Cu₂NiSc₃ in P4/mmm was studied in PET-OMat-S (machine-learned potential), where its cell volume equals 100.2 Å³ and its number of formula units Z equals 1.

Os₉Rh₂Ta₉ in I4/m was studied in GGA-PBE, where its volume of the conventional unit cell (Z = 2) equals 643.2 Å³.

Within r²SCAN+U+rVV10, Cl₆CsNiW in P3m1 is found to have a unit cell volume of 267.0 Å³, a number of formula units Z of 1 and a volume per atom of 29.67 Å³.

Bi2SnTe4 in R-3m was studied in rev-vdW-DF2, where its volume of the unit cell (hexagonal axes) equals 713.0 Å³ and its number of formula units Z equals 3.

Within GGA-PBEsol, Al₃O₆Y in R3̄ is found to have a volume of the unit cell (hexagonal axes) of 328.3 Å³ and a number of formula units Z of 3.

Cu₅KNa₂Sc₄Sn₅ in P3m1 was studied in r²SCAN+rVV10, where its conventional cell volume (17 atoms) equals 400.5 Å³ and its volume per atom equals 23.56 Å³.

Cr₅Ge₂Mo in P4̄m2 was studied in r²SCAN, where its cell volume V (Z = 1) equals 100.1 Å³.

C₈H₆N₂O₂Se₄ in P1̄ was studied in PET-OMAD-S+D3(BJ) (machine-learned potential), where its volume of the conventional unit cell (Z = 1) equals 260.3 Å³.

Ru4Si3 in I4/mmm was studied in r²SCAN, where its cell volume (Z = 2) equals 176.0 Å³ and its volume per atom equals 12.57 Å³.

bcc elemental iron was studied in MEAM (force field), where its volume of the unit cell (2 atoms) equals 23.48 Å³ and its volume per atom equals 11.74 Å³.

Al₂HgS₄Se₂Sn in P4̄ was studied in r²SCAN+rVV10, where its unit cell volume (Z = 2) equals 490.2 Å³.

Within B3LYP, pyrite-type zinc disulfide is found to have a conventional cell volume of 224.5 Å³ and a number of formula units Z of 4.

Within r²SCAN, Na2AgSbS4 in I-42m is found to have a unit cell volume (16 atoms) of 428.5 Å³ and a volume per atom of 26.78 Å³.

Within HSE06, AgCdCsS₂ in P2/c is found to have a unit cell volume (10 atoms) of 296.2 Å³.

NaLaLiInCl6 in R3 was studied in GGA-PBEsol, where its unit-cell volume (hexagonal axes, Z = 3) equals 824.7 Å³.

Within TM, CaPbC2O6 in R-3 is found to have a unit cell volume (hexagonal axes) of 401.3 Å³ and a number of formula units Z of 3.

Within EAM (force field), Fe3CoPtNi3 in Pmm2 is found to have a volume of the conventional unit cell (Z = 1) of 91.32 Å³.

Within EAM (force field), TaW2 in I4/mmm is found to have a volume of the unit cell (6 atoms) of 98.65 Å³.

LaHfCu in P4/nmm was studied in r²SCAN, where its unit-cell volume equals 138.3 Å³ and its number of atoms in the cell equals 6.

ZrTe2 in Pa-3 was studied in PBE+D3(BJ), where its volume of the unit cell (Z = 4) equals 353.0 Å³.

Within PW91, PtAg2 in Fm-3m is found to have a unit-cell volume (Z = 4) of 247.3 Å³ and a volume per atom of 20.61 Å³.

Within PET-OMat-S+D3(BJ) (machine-learned potential), As₃Co₄S₄Sb in R3 is found to have a cell volume (hexagonal axes) of 522.3 Å³ and a number of formula units Z of 3.

Within r²SCAN, Mg₄O₉V₅ in P3̄1m is found to have a cell volume V of 346.3 Å³, a number of formula units Z of 2 and a volume per atom of 9.620 Å³.

AgBaP in P6̄m2 was studied in r²SCAN, where its volume of the unit cell equals 78.50 Å³ and its number of atoms in the cell equals 3.